Computed values

Compound & Space group & Theory & Result \\
\hline
K$_2$LiCoBr$_6$ & No. 225 & r2SCAN+rVV10 & cell volume 1051 Å³; number of formula units Z 4 \\
MoMnPt$_4$Al$_2$ & No. 99 & PET-OMat-S (machine-learned potential) & unit cell volume 119.7 Å³; number of formula units Z 1 \\
NiIr$_5$P & No. 123 & r²SCAN & cell volume 97.79 Å³; number of atoms in the cell 7; volume per atom 13.97 Å³ \\
Ni$_5$AlTe$_2$ & No. 139 & r2SCAN+rVV10 & unit cell volume 256.8 Å³; number of atoms in the cell 16 \\
CeFe3B2 & P6/mmm & GGA-PBEsol & conventional cell volume (Z = 1) 64.28 Å³; volume per atom 10.71 Å³ \\
cubic Laves phase lanthanum dialuminide & No. 227 & PBE0 & conventional cell volume (24 atoms) 538.1 Å³ \\
C$_{20}$F$_{18}$ & No. 5 & rVV10 & unit cell volume 849.7 Å³; number of formula units Z 2 \\
Zr$_3$TaSb$_2$As$_2$ & No. 187 & r²SCAN & unit cell volume 347.7 Å³; number of formula units Z 2 \\
Cr2IrSe5 & C2/m & r2SCAN+rVV10 & volume of the conventional unit cell 635.2 Å³; number of formula units Z 4 \\
GaAlO3 & R3m & PET-OMat-S+D3(BJ) (machine-learned potential) & unit cell volume (hexagonal axes, 15 atoms) 157.0 Å³ \\
HgGaAlS3Se & P1 & GGA-PBEsol & cell volume V (7 atoms) 160.5 Å³; volume per atom 22.93 Å³ \\
VCoSb & F-43m & r²SCAN & cell volume 196.3 Å³; number of formula units Z 4 \\
Ag$_2$CdSiTe$_4$ & No. 121 & HSE & cell volume (Z = 2) 507.0 Å³ \\
Hf$_2$Zr$_3$TiN$_6$ & No. 189 & HSE & volume of the unit cell (12 atoms) 136.6 Å³; volume per atom 11.38 Å³ \\
Na2AgF4 & Cmce & r²SCAN & conventional cell volume 372.1 Å³; number of formula units Z 4 \\
TiZnAl & No. 194 & r²SCAN & cell volume V 91.83 Å³; number of atoms in the cell 6; volume per atom 15.30 Å³ \\
In$_3$Al$_2$GaP$_5$Bi & No. 8 & PET-OMAD-S+D3(BJ) (machine-learned potential) & unit cell volume 569.1 Å³; number of atoms in the cell 24 \\
Ho$_5$Tl$_2$Sb$_2$ & No. 64 & GGA-PBEsol & unit cell volume 970.9 Å³; number of atoms in the cell 36; volume per atom 26.97 Å³ \\
wurtzite tin carbide & No. 186 & PET-MAD-S 1.6 (machine-learned potential) & unit cell volume 64.27 Å³; number of formula units Z 2 \\
BaZnOSe & No. 156 & HSE & unit cell volume 92.32 Å³; number of formula units Z 1 \\
Ni$_5$MgAs & No. 123 & GGA-PBEsol & cell volume V 85.54 Å³; number of atoms in the cell 7 \\
InTeCl & Pnnm & optB86b-vdW & unit-cell volume 382.3 Å³; number of atoms in the cell 12 \\
CoSb3 & Im-3 & GGA-PBEsol & cell volume V (32 atoms) 725.3 Å³; volume per atom 22.67 Å³ \\
BaRh$_2$GeAs & No. 107 & vdW-DF2 & cell volume 239.1 Å³; number of formula units Z 2 \\
Ba$_6$AsP$_2$S & No. 14 & r2SCAN+rVV10 & cell volume V (20 atoms) 765.6 Å³ \\
Ca3Al & P63/m & r²SCAN & cell volume V 268.2 Å³; number of atoms in the cell 8; volume per atom 33.52 Å³ \\
CrZrAs$_2$ & No. 164 & GGA-PBEsol & unit cell volume 71.22 Å³; number of formula units Z 1 \\
W3Co2Al3 & P-62m & SevenNet-0 (machine-learned potential) & conventional cell volume (Z = 1) 116.1 Å³ \\
ScIn3S6 & R3 & r²SCAN & cell volume (hexagonal axes, Z = 3) 661.5 Å³; volume per atom 22.05 Å³ \\
ZnSe$_8$ & No. 5 & r2SCAN+rVV10 & cell volume 433.8 Å³; number of atoms in the cell 18 \\
ordered Ga$_{0.75}$Al$_{0.25}$As$_{0.25}$P$_{0.5}$Sb$_{0.25}$ & No. 39 & GGA-PBEsol & conventional cell volume 726.4 Å³; number of atoms in the cell 32; volume per atom 22.70 Å³ \\
HfSn2SiO8 & Pmmm & GGA-PBEsol & unit cell volume (12 atoms) 135.0 Å³ \\